Computed values

Within r2SCAN+U, ZnNiTiO(PO4)2 [Pnma] is found to have a cell volume V of 653.5 Å³ and a number of atoms in the cell of 56.

orthorhombic Ta$_2$Co$_2$AlAs [#40] was studied in MACE-MPA-0 (machine-learned potential), where its unit cell volume (Z = 8) equals 753.5 Å³.

monoclinic KNaBiAs [#14] was studied in r2SCAN+rVV10, where its unit cell volume (Z = 4) equals 505.3 Å³.

Within vdW-DF3-opt2, cubic CsSnN [#216] is found to have a conventional cell volume (48 atoms) of 1342 Å³ and a volume per atom of 27.95 Å³.